DFT results

Within SevenNet-l3i5 (machine-learned potential), a neutral missing Cd atom (VCd) (site 1 of 2) in Cd4Hg2SSe5 (#146) (24-atom cell, from the pure elements) is found to have a ΔEf of 2.64 eV.
Within BEEF-vdW, a neutral missing Fe atom (VFe) in ScFe4Ga (#216) (24-atom cell, from the pure elements) (remark: doubtful: it includes the strain energy of another functional's geometry) is found to have a ΔEf of 1.69 eV.
Neutral interstitial As (As_i) in Sc5TiAs6 (#12) (36-atom cell, from the pure elements) was studied in HSE06 (remark: doubtful: it includes the strain energy of another functional's geometry), where its ΔEf equals 4.39 eV.
A neutral missing P atom (VP) (site 3 of 3) in Ga8NP7 (#146) (32-atom cell, from the pure elements) was studied in r2SCAN+rVV10, where its ΔEf equals 1.92 eV.
A neutral Zr vacancy in Zr2TiIn (P4/mmm) (32-atom cell, from the pure elements) was studied in SevenNet-0 (machine-learned potential), where its ΔEf equals 1.97 eV.
A neutral Mg-on-Cd antisite (MgCd) in MgCdS2 (#26) (32-atom cell, from the pure elements) was studied in SOGGA (remark: doubtful: it includes the strain energy of another functional's geometry), where its ΔEf equals -1.47 eV.
A neutral missing Li atom (VLi) in rock-salt LiCl (#225) (Li-rich) was studied in r2SCAN, where its ΔEf equals 5.30 eV.
A neutral missing As atom (VAs) in BaCu4As2 (#166) (28-atom cell, from the pure elements) was studied in MACE-MPA-0 (machine-learned potential), where its ΔEf equals 1.62 eV.
A neutral missing Cu atom (VCu) in Ti3CuAu2 (#51) (Cu-rich) was studied in r2SCAN, where its ΔEf equals 1.78 eV.
Within HSE06, neutral Cu at an interstitial site (Cu_i) in NaSnGaF6 (#149) (27-atom cell, from the pure elements) is found to have a ΔEf of 2.96 eV.
A neutral In-on-Ga antisite (InGa) (site 3 of 3) in Ba2In3Ga4Sn (#115) (30-atom cell, from the pure elements) was studied in SG4 (remark: doubtful: it includes the strain energy of another functional's geometry), where its ΔEf equals 0.10 eV.
Within SevenNet-l3i5 (machine-learned potential), neutral H at an interstitial site (H_i) in MgPt2Zn2Ga2 (#166) (28-atom cell, from the pure elements) (remark: doubtful) is found to have a ΔEf of 0.40 eV.